Calculations on Cd₂AlGaAs₂S₂ (Pm) with B1WC yield a computed band-gap energy of 1.72 eV. With GGA-PBEsol, we obtain for LaMn2GeSi (I4mm) (spins alternating (110) planes) a computed band-gap energy of 0.00 eV. Calculations on MoTi₄C₅ (I4/m) with GGA-PBEsol yield a computed band-gap energy of 0.00 eV. Calculations on MgAl₃SiAs₅ (C222₁) with HSE yield a computed band-gap energy of 2.00 eV. With BEEF-vdW, we obtain for Tl₄Nb₂S₁₁ (P1̄) a computed band-gap energy of 1.33 eV. Calculations on CrPtS₂ (R3̄m) with HSE (remark: doubtful: it relaxed to a cell whose proportions differ from the given one's by over 8%) yield a computed band-gap energy of 0.00 eV. Calculations on LaAlIn₂O₆ (R3̄) with HSE yield a computed band-gap energy of 4.11 eV. With HSE, we obtain for Na₅CuO₂Te (P4/mmm) a computed band-gap energy of 2.67 eV. With LDA, we obtain for Zr₄Ag₃ (I4/mmm) a computed band-gap energy of 0.00 eV. Calculations on TlNpTaO6 (Imma) with HSE yield a computed band-gap energy of 3.34 eV. With r2SCANh, we obtain for CsInSiO₄ (R3̄) a computed band-gap energy of 4.40 eV. With r2SCAN+D3(BJ), we obtain for C₁₄H₁₂N₂S₄ (P1̄) a computed band-gap energy of 0.89 eV. Calculations on GdNi₂Hg (Pmma) with r²SCAN yield a computed band-gap energy of 0.00 eV. With HISS, we obtain for Sc4Nb3Se (Cmmm) a computed band-gap energy of 0.00 eV. Calculations on KNa₃RuO₅ (C2/m) with HSE yield a computed band-gap energy of 2.63 eV. With HSE, we obtain for InGaZnO₄ (IGZO) (R3m) (+1.5% isotropic strain within the (112̄0) plane) a computed band-gap energy of 2.80 eV. Experiment gives unstrained InGaZnO4 (R-3m) a band gap of 3.5 eV (single crystal).